According to DFT-r2SCAN, Sr2RhPdZn [Imm2] has an ε_2^inter(0.5 eV) of 32, an ε_2^inter(0.75 eV) of 27, an ε_2^inter(1 eV) of 19, an ε_2^inter(1.25 eV) of 16, an ε_2^inter(1.5 eV) of 16 and an ε_2^inter(2 eV) of 12.

At the DFT-r2SCAN level, Nb12In3Si [Pmmm] shows a cell volume per atom of 18.2 Å³ per atom.

According to HSE06 with spin–orbit coupling, electrons in K2Cu2GeS4 [P2/c] has a thermoelectric power (TEP) at 900 K with doping of 1e+18 per cubic centimetre of -569 μV/K, a thermoelectric power (TEP) at 900 K with doping of 1e+19 per cubic centimetre of -373 μV/K, a thermoelectric power (TEP) at 900 K with doping of 1e+20 per cubic centimetre of -199 μV/K and a thermoelectric power (TEP) at 900 K with doping of 1e+21 per cubic centimetre of -90 μV/K.

According to rVV10, VHfS3Se [P3m1] has a bulk modulus of 40 GPa.

According to DFT-r2SCAN, Au3InSb2 [I4/mmm] has an Au 5d partial density of states at the Fermi level per eV per Au atom of 0.097, an In 5s partial density of states at the Fermi level per eV per In atom of 0.17, an In 5p partial density of states at the Fermi level per eV per In atom of 0.37, a Sb 5s partial density of states at the Fermi level per eV per Sb atom of 0.036 and a Sb 5p partial density of states at the Fermi level per eV per Sb atom of 0.56.

According to r2SCAN+rVV10, Pd(NO3)2 [P21/c] has a bulk modulus of 33 GPa.

At the DFT-r2SCAN level, the (110) surface of ScZr3N [Pm-3m] (ending in ScZrN over 2 Zr and, on the other side, ending in 2 Zr over ScZrN) shows an averaged surface energy E_surf of 2.05 J m-2 and a mean surface stress (f_xx + f_yy)/2 (tension positive) of 1.6 N/m.

According to HSEsol, RbNaPbO3 [Cmcm] has an E_f of -1.24 eV per atom.